When Pt₂HfAl (P6₃/mmc) is calculated with DFT-PBE, the unit-cell volume (8 atoms) is 138.1 Å³.
When Cu2AlBiO6 (R3) is calculated with MACE-MPA-0 (machine-learned potential), the unit-cell volume (hexagonal axes) is 332.7 Å³, the number of formula units Z is 3 and the volume per atom is 11.09 Å³.